According to r²SCAN, Li8AlN (space group P3m1) has a mass density of 0.87 g/cc, a decomposition energy (negative if stable) of 48 meV atom⁻¹, a cohesive energy (E_coh) of 2.38 eV atom⁻¹ and a DOS at the Fermi level of 0.38 per eV per atom.

Measurements on O4TaY (phase not stated) find a density of 7.5 g/cm³ (Nb-activated phosphor). At the r²SCAN level, M-O4TaY (space group C2/c) shows a mass density of 7.53 g/cc, a decomposition energy (negative if stable) of -62 meV atom⁻¹ and a cohesive energy (E_coh) of 7.47 eV atom⁻¹.

According to r²SCAN, Pb3TeZr5 (space group P63/mcm) has a mass density of 9.55 g/cc, a decomposition energy (negative if stable) of 35 meV atom⁻¹, a cohesive energy (E_coh) of 4.85 eV atom⁻¹ and a DOS at the Fermi level of 0.29 per eV per atom.

At the r²SCAN level, GaO2Rb (space group P-62c) shows a mass density of 3.75 g/cc and a cohesive energy (E_coh) of 4.31 eV atom⁻¹.